DFT results

Calculations on perovskite SrBiO₃ with HSE06+SOC yield an intrinsic thermopower along the most conductive direction at 600 K of -357 uV/K, an intrinsic thermopower along the most conductive direction at 900 K of -260 uV/K, a Seebeck coefficient α without doping (second most conductive axis, T = 600 K) of -58 uV/K, a Seebeck coefficient α without doping (second most conductive axis, T = 900 K) of -61 uV/K, an intrinsic thermopower along the third most conductive direction at 600 K of -579 uV/K and an intrinsic thermopower along the third most conductive direction at 900 K of -333 uV/K.

With DFT (LDA), we obtain for Ti₃B₂ (P4/mbm, No. 127) a D(E) averaged from about 0.4 eV below to about 0.4 eV above EF of 0.981 states/eV per atom.

With r2SCAN+rVV10, we obtain for the (0001) surface of Cs₃Sb₂Br₆Cl₃ (P3̄m1, No. 164) a surface ionization potential of 5.71 eV.

With DFT (r2SCAN), we obtain for Ca₂Ir₃PtGe₄ (P4̄m2, No. 115) a Vzz(Ca) of 1.35 ×10²¹ V/m², a Ca-site field-gradient asymmetry parameter of 0.16, an absolute value of eQV_zz/h at the calcium nucleus of 1.33 MHz and a highest pure quadrupole resonance frequency of calcium of 0.284 MHz.

With DFT (r2SCAN), we obtain for Y₂MnScS₆ (P2₁/c, No. 14) (temp. 300 K) an a-axis κph within one 100 nm crystallite of 1.5 W m-1 K-1, a b-axis lattice thermal conductivity of a single 100 nm grain of 1.7 W m-1 K-1 and a phonon thermal conductivity in the c direction inside one 100 nm grain of 1.6 W m-1 K-1.

With hybrid DFT (HSE06), we obtain for CsNa₂BiF₆ (R3, No. 146) a computed Eg^dir of 6.442 eV.

Calculations on O-site C (CO) in Y₃CuO₆ (P1̄, No. 2) (on the 2i (0.15, 0.29, 0.39) site) with r2SCAN with HSE06 band edges (remark: further charges may be stable) yield a ZPL (h⁺ capture at q = +1) of 1.44 eV, a Franck–Condon shift for hole capture at charge +1 of 0.55 eV, an average phonon energy ⟨ħω⟩ for hole trapping at a defect of charge +1 of 65 meV, a lower bound on the Huang–Rhys factor S for hole capture in charge state +1 of 8.4, a classical hole capture barrier (q = +1) of 0.36 eV and an emission peak energy for radiative hole capture in charge state +1 of 0.89 eV.

Calculations on Sr₃CrP₃ (Cmce, No. 64) with r2SCAN+rVV10 yield a minimum chromium–phosphorus bond distance d_min of 2.34 angstrom and a minimum strontium–phosphorus bond distance d_min of 3.00 angstrom.

Calculations on LiZnCr(PO₄)₂ (P3, No. 143) with r2SCAN+U (remark: the magnetic order is undecided) yield a net magnetic moment μ of 0.23 Bohr magnetons per atom.

With DFT (r2SCAN), we obtain for ScAlF₆ (R3̄, No. 148) a ratio of bulk to shear moduli (K/G) of 0.54, a longitudinal sound velocity of 4.94 km/s, a shear wave velocity of 3.61 km/s, a mean sound speed of 3.90 km/s, a Debye temperature θD of 493 K and a minimum lattice thermal conductivity of 1.2 W m-1 K-1.

With r2SCAN+SOC, we obtain for Sc₂MoSi₂ (P4/mbm, No. 127) a D(E) averaged from about 0.4 eV below to about 0.4 eV above EF of 0.567 states/eV per atom.

With vdW-DF2, we obtain for MgZn₃O₄ (P4̄m2, No. 115) (lattice fixed to that of CdZn₃O₄) a lowest ω_opt(Γ) (< 0 if imaginary) of 103.0 cm-1.